Computed values

GaCaLiN2 (space group P2_1/c), negative charge carriers (e⁻) by HSE06+SOC -> S at carrier concentration 1e+18 cm⁻³ and T = 600 K -434 uV/K, S at carrier concentration 1e+19 cm⁻³ and T = 600 K -245 uV/K, S at carrier concentration 1e+20 cm⁻³ and T = 600 K -120 uV/K, S at carrier concentration 1e+21 cm⁻³ and T = 600 K -84 uV/K
Rb3(B12H12)Cl (space group R-3m), holes by r2SCAN+SOC (remark: The holes are so heavy that they may hop rather than move in bands, which the calculation assumes) -> S at carrier concentration 1e+18 cm⁻³ and T = 600 K 806 uV/K, S at carrier concentration 1e+19 cm⁻³ and T = 600 K 608 uV/K, S at carrier concentration 1e+20 cm⁻³ and T = 600 K 409 uV/K, S at carrier concentration 1e+21 cm⁻³ and T = 600 K 210 uV/K
Ca5SrSe6 (space group C2/m), negative charge carriers (e⁻) by r2SCAN+SOC -> S at carrier concentration 1e+18 cm⁻³ and T = 600 K -585 uV/K, S at carrier concentration 1e+19 cm⁻³ and T = 600 K -387 uV/K, S at carrier concentration 1e+20 cm⁻³ and T = 600 K -198 uV/K, S at carrier concentration 1e+21 cm⁻³ and T = 600 K -57 uV/K
Ga2CuAsTe2 (space group I-4m2), negative charge carriers (e⁻) by HSE06+SOC -> S at carrier concentration 1e+18 cm⁻³ and T = 600 K -418 uV/K, S at carrier concentration 1e+19 cm⁻³ and T = 600 K -267 uV/K, S at carrier concentration 1e+20 cm⁻³ and T = 600 K -153 uV/K
TiO2 (space group Pnma), holes by r2SCAN+SOC -> S at carrier concentration 1e+18 cm⁻³ and T = 600 K 814 uV/K, S at carrier concentration 1e+19 cm⁻³ and T = 600 K 616 uV/K, S at carrier concentration 1e+20 cm⁻³ and T = 600 K 418 uV/K, S at carrier concentration 1e+21 cm⁻³ and T = 600 K 225 uV/K
BaAl2O4 (space group P6322), electrons by r2SCAN+SOC -> S at carrier concentration 1e+18 cm⁻³ and T = 600 K -487 uV/K, S at carrier concentration 1e+19 cm⁻³ and T = 600 K -292 uV/K, S at carrier concentration 1e+20 cm⁻³ and T = 600 K -122 uV/K
BiSrSbO6 (space group P-31c), negative charge carriers (e⁻) by r2SCAN+SOC -> S at carrier concentration 1e+18 cm⁻³ and T = 600 K -497 uV/K, S at carrier concentration 1e+19 cm⁻³ and T = 600 K -302 uV/K, S at carrier concentration 1e+20 cm⁻³ and T = 600 K -131 uV/K, S at carrier concentration 1e+21 cm⁻³ and T = 600 K -35 uV/K
CdHgSe2 (space group P3m1), negative charge carriers (e⁻) by r2SCAN+SOC (remark: The undoped crystal's own electrons and holes change the coefficient by 10 μV/K or more up to 10¹⁸ per cm³ at 600 K and up to 10¹⁹ at 900 K, and the second set's often at heavier doping and lower temperature too. Those values hang on the gap, and on giving electrons and holes the same relaxation time. r2SCAN usually makes a gap too narrow. HSE06 gives these bands a gap of 0.47 eV) -> S at carrier concentration 1e+18 cm⁻³ and T = 600 K -104 uV/K, S at carrier concentration 1e+19 cm⁻³ and T = 600 K -78 uV/K
Ca2CN2F2 (space group P-3m1), negative charge carriers (e⁻) by r2SCAN+SOC -> S at carrier concentration 1e+18 cm⁻³ and T = 600 K -544 uV/K, S at carrier concentration 1e+19 cm⁻³ and T = 600 K -347 uV/K, S at carrier concentration 1e+20 cm⁻³ and T = 600 K -165 uV/K, S at carrier concentration 1e+21 cm⁻³ and T = 600 K -39 uV/K
eta-TiNi3 (space group P63/mmc), electrons by r2SCAN+SOC (remark: The undoped crystal's own electrons and holes change the coefficient by 10 μV/K or more up to 10²¹ per cm³ at 300 K, up to 10²¹ at 600 K and up to 10²¹ at 900 K, and the second set's often at heavier doping and lower temperature too. Those values, of which some even have their sign reversed, hang on the overlap, and on giving electrons and holes the same relaxation time) -> S at carrier concentration 1e+18 cm⁻³ and T = 600 K 2 uV/K, S at carrier concentration 1e+19 cm⁻³ and T = 600 K 2 uV/K, S at carrier concentration 1e+21 cm⁻³ and T = 600 K -2 uV/K
2H-silver gallate, negative charge carriers (e⁻) by HSE06+SOC -> S at carrier concentration 1e+18 cm⁻³ and T = 600 K -461 uV/K, S at carrier concentration 1e+19 cm⁻³ and T = 600 K -267 uV/K, S at carrier concentration 1e+20 cm⁻³ and T = 600 K -103 uV/K
HfSiSe (space group P4/nmm), electrons by r2SCAN+SOC (remark: The undoped crystal's own electrons and holes change the coefficient by 10 μV/K or more up to 10²¹ per cm³ at 300 K, up to 10²¹ at 600 K and up to 10²¹ at 900 K, and the second set's often at heavier doping and lower temperature too. Those values hang on the overlap, and on giving electrons and holes the same relaxation time. r2SCAN can close a real gap. HSE06 gives these bands no gap) -> S at carrier concentration 1e+18 cm⁻³ and T = 600 K -5 uV/K, S at carrier concentration 1e+19 cm⁻³ and T = 600 K -5 uV/K, S at carrier concentration 1e+20 cm⁻³ and T = 600 K -5 uV/K
strontium gallate (space group P2_1/c), hole transport by r2SCAN+SOC (remark: The holes are so heavy that they may hop rather than move in bands, which the calculation assumes) -> S at carrier concentration 1e+18 cm⁻³ and T = 600 K 744 uV/K, S at carrier concentration 1e+19 cm⁻³ and T = 600 K 545 uV/K, S at carrier concentration 1e+20 cm⁻³ and T = 600 K 345 uV/K, S at carrier concentration 1e+21 cm⁻³ and T = 600 K 132 uV/K
Cd4HgSe5 (space group R3m), hole transport by r2SCAN+SOC (remark: The undoped crystal's own electrons and holes change the coefficient by 10 μV/K or more up to 10¹⁸ per cm³ at 600 K and up to 10¹⁹ at 900 K, and the second set's often at heavier doping and lower temperature too. Those values, of which some even have their sign reversed, hang on the gap, and on giving electrons and holes the same relaxation time. r2SCAN usually makes a gap too narrow. HSE06 gives these bands a gap of 0.86 eV) -> S at carrier concentration 1e+18 cm⁻³ and T = 600 K 320 uV/K, S at carrier concentration 1e+19 cm⁻³ and T = 600 K 358 uV/K, S at carrier concentration 1e+20 cm⁻³ and T = 600 K 185 uV/K, S at carrier concentration 1e+21 cm⁻³ and T = 600 K 78 uV/K
tantalum nickel sulfide (space group Cmcm), hole transport by r2SCAN+SOC (remark: The undoped crystal's own electrons and holes change the coefficient by 10 μV/K or more up to 10²⁰ per cm³ at 300 K, up to 10²⁰ at 600 K and up to 10²¹ at 900 K, and the second set's often at heavier doping and lower temperature too. Those values, of which some even have their sign reversed, hang on the gap, and on giving electrons and holes the same relaxation time. r2SCAN usually makes a gap too narrow. HSE06 gives these bands a gap of 0.46 eV) -> S at carrier concentration 1e+18 cm⁻³ and T = 600 K -12 uV/K, S at carrier concentration 1e+19 cm⁻³ and T = 600 K -9 uV/K, S at carrier concentration 1e+20 cm⁻³ and T = 600 K 17 uV/K
Li12Na2KCsSi4O16 (space group I4/m), hole transport by HSE06+SOC -> S at carrier concentration 1e+18 cm⁻³ and T = 600 K 775 uV/K, S at carrier concentration 1e+19 cm⁻³ and T = 600 K 577 uV/K, S at carrier concentration 1e+20 cm⁻³ and T = 600 K 379 uV/K, S at carrier concentration 1e+21 cm⁻³ and T = 600 K 184 uV/K
Ca5As3F (space group I4/mcm), hole transport by r2SCAN+SOC -> S at carrier concentration 1e+18 cm⁻³ and T = 600 K 538 uV/K, S at carrier concentration 1e+19 cm⁻³ and T = 600 K 344 uV/K, S at carrier concentration 1e+20 cm⁻³ and T = 600 K 181 uV/K, S at carrier concentration 1e+21 cm⁻³ and T = 600 K 67 uV/K
HgCd2O3 (space group R-3m), electrons by r2SCAN+SOC (remark: The undoped crystal's own electrons and holes change the coefficient by 10 μV/K or more up to 10¹⁸ per cm³ at 600 K and up to 10¹⁹ at 900 K, and the second set's often at heavier doping and lower temperature too. Those values hang on the gap, and on giving electrons and holes the same relaxation time. r2SCAN usually makes a gap too narrow. HSE06 gives these bands a gap of 1.35 eV) -> S at carrier concentration 1e+18 cm⁻³ and T = 600 K -268 uV/K, S at carrier concentration 1e+19 cm⁻³ and T = 600 K -193 uV/K, S at carrier concentration 1e+20 cm⁻³ and T = 600 K -64 uV/K
Mg3CdS4 (space group P-43m), holes by HSE06+SOC -> S at carrier concentration 1e+18 cm⁻³ and T = 600 K 770 uV/K, S at carrier concentration 1e+19 cm⁻³ and T = 600 K 572 uV/K, S at carrier concentration 1e+20 cm⁻³ and T = 600 K 375 uV/K, S at carrier concentration 1e+21 cm⁻³ and T = 600 K 190 uV/K
Al2YN3 (space group Cmc2_1), hole transport by r2SCAN+SOC -> S at carrier concentration 1e+18 cm⁻³ and T = 600 K 678 uV/K, S at carrier concentration 1e+19 cm⁻³ and T = 600 K 480 uV/K, S at carrier concentration 1e+20 cm⁻³ and T = 600 K 291 uV/K, S at carrier concentration 1e+21 cm⁻³ and T = 600 K 142 uV/K
ScYN2 (space group P4/mmm), hole transport by r2SCAN+SOC (remark: The undoped crystal's own electrons and holes change the coefficient by 10 μV/K or more up to 10¹⁹ per cm³ at 600 K and up to 10¹⁹ at 900 K, and the second set's often at heavier doping and lower temperature too. Those values, of which some even have their sign reversed, hang on the gap, and on giving electrons and holes the same relaxation time. r2SCAN usually makes a gap too narrow. HSE06 gives these bands a gap of 0.97 eV) -> S at carrier concentration 1e+18 cm⁻³ and T = 600 K 55 uV/K, S at carrier concentration 1e+19 cm⁻³ and T = 600 K 383 uV/K, S at carrier concentration 1e+20 cm⁻³ and T = 600 K 222 uV/K, S at carrier concentration 1e+21 cm⁻³ and T = 600 K 88 uV/K
FePS (space group P21/c), holes by r2SCAN+SOC (remark: The undoped crystal's own electrons and holes change the coefficient by 10 μV/K or more up to 10¹⁹ per cm³ at 600 K and up to 10²⁰ at 900 K, and the second set's often at heavier doping and lower temperature too. Those values, of which some even have their sign reversed, hang on the gap, and on giving electrons and holes the same relaxation time. r2SCAN usually makes a gap too narrow) -> S at carrier concentration 1e+18 cm⁻³ and T = 600 K 310 uV/K, S at carrier concentration 1e+19 cm⁻³ and T = 600 K 594 uV/K, S at carrier concentration 1e+20 cm⁻³ and T = 600 K 411 uV/K, S at carrier concentration 1e+21 cm⁻³ and T = 600 K 217 uV/K
monoclinic lanthanum monosilicate, hole transport by HSE06+SOC -> S at carrier concentration 1e+18 cm⁻³ and T = 600 K 700 uV/K, S at carrier concentration 1e+19 cm⁻³ and T = 600 K 501 uV/K, S at carrier concentration 1e+20 cm⁻³ and T = 600 K 305 uV/K, S at carrier concentration 1e+21 cm⁻³ and T = 600 K 123 uV/K
HgMg2S3 (space group Fdd2), hole transport by HSE06+SOC -> S at carrier concentration 1e+18 cm⁻³ and T = 600 K 706 uV/K, S at carrier concentration 1e+19 cm⁻³ and T = 600 K 508 uV/K, S at carrier concentration 1e+20 cm⁻³ and T = 600 K 312 uV/K, S at carrier concentration 1e+21 cm⁻³ and T = 600 K 134 uV/K
HgZnS2 (space group Cm), holes by r2SCAN+SOC (remark: The undoped crystal's own electrons and holes change the coefficient by 10 μV/K or more up to 10¹⁸ per cm³ at 900 K, and the second set's often at heavier doping and lower temperature too. Those values hang on the gap, and on giving electrons and holes the same relaxation time. r2SCAN usually makes a gap too narrow. HSE06 gives these bands a gap of 1.52 eV) -> S at carrier concentration 1e+18 cm⁻³ and T = 600 K 619 uV/K, S at carrier concentration 1e+19 cm⁻³ and T = 600 K 423 uV/K, S at carrier concentration 1e+20 cm⁻³ and T = 600 K 242 uV/K, S at carrier concentration 1e+21 cm⁻³ and T = 600 K 108 uV/K
monoclinic Cu2SiS3, negative charge carriers (e⁻) by HSE06+SOC -> S at carrier concentration 1e+18 cm⁻³ and T = 600 K -657 uV/K, S at carrier concentration 1e+19 cm⁻³ and T = 600 K -459 uV/K, S at carrier concentration 1e+20 cm⁻³ and T = 600 K -266 uV/K, S at carrier concentration 1e+21 cm⁻³ and T = 600 K -93 uV/K
BiSrO3 (space group R-3c), hole transport by HSE06+SOC -> S at carrier concentration 1e+18 cm⁻³ and T = 600 K 7 uV/K, S at carrier concentration 1e+19 cm⁻³ and T = 600 K 7 uV/K, S at carrier concentration 1e+20 cm⁻³ and T = 600 K 7 uV/K, S at carrier concentration 1e+21 cm⁻³ and T = 600 K 6 uV/K
CaMg2S3O12 (space group P6_3/m), negative charge carriers (e⁻) by r2SCAN+SOC -> S at carrier concentration 1e+18 cm⁻³ and T = 600 K -535 uV/K, S at carrier concentration 1e+19 cm⁻³ and T = 600 K -338 uV/K, S at carrier concentration 1e+20 cm⁻³ and T = 600 K -156 uV/K, S at carrier concentration 1e+21 cm⁻³ and T = 600 K -38 uV/K
Ru2B3 (space group P6_3/mmc), negative charge carriers (e⁻) by r2SCAN+SOC (remark: The undoped crystal's own electrons and holes change the coefficient by 10 μV/K or more up to 10²¹ per cm³ at 300 K, up to 10²¹ at 600 K and up to 10²¹ at 900 K, and the second set's often at heavier doping and lower temperature too. Those values, of which some even have their sign reversed, hang on the overlap, and on giving electrons and holes the same relaxation time. r2SCAN can close a real gap) -> S at carrier concentration 1e+21 cm⁻³ and T = 600 K 3 uV/K
PdBi2O4 (space group P4/ncc), hole transport by r2SCAN+SOC (remark: The undoped crystal's own electrons and holes change the coefficient by 10 μV/K or more up to 10¹⁹ per cm³ at 300 K, up to 10²⁰ at 600 K and up to 10²⁰ at 900 K, and the second set's often at heavier doping and lower temperature too. Those values hang on the gap, and on giving electrons and holes the same relaxation time. r2SCAN usually makes a gap too narrow. HSE06 gives these bands a gap of 1.43 eV) -> S at carrier concentration 1e+18 cm⁻³ and T = 600 K 21 uV/K, S at carrier concentration 1e+19 cm⁻³ and T = 600 K 75 uV/K, S at carrier concentration 1e+20 cm⁻³ and T = 600 K 271 uV/K, S at carrier concentration 1e+21 cm⁻³ and T = 600 K 114 uV/K
TlInS2 (space group R-3m), electrons by r2SCAN+SOC (remark: The undoped crystal's own electrons and holes change the coefficient by 10 μV/K or more up to 10¹⁸ per cm³ at 900 K, and the second set's often at heavier doping and lower temperature too. Those values hang on the gap, and on giving electrons and holes the same relaxation time. r2SCAN usually makes a gap too narrow. HSE06 gives these bands a gap of 1.21 eV) -> S at carrier concentration 1e+18 cm⁻³ and T = 600 K -581 uV/K, S at carrier concentration 1e+19 cm⁻³ and T = 600 K -385 uV/K, S at carrier concentration 1e+20 cm⁻³ and T = 600 K -201 uV/K, S at carrier concentration 1e+21 cm⁻³ and T = 600 K -63 uV/K
C6H8AgIN2 (space group P-1), holes by r2SCAN+SOC -> S at carrier concentration 1e+18 cm⁻³ and T = 600 K 657 uV/K, S at carrier concentration 1e+19 cm⁻³ and T = 600 K 459 uV/K, S at carrier concentration 1e+20 cm⁻³ and T = 600 K 258 uV/K, S at carrier concentration 1e+21 cm⁻³ and T = 600 K 37 uV/K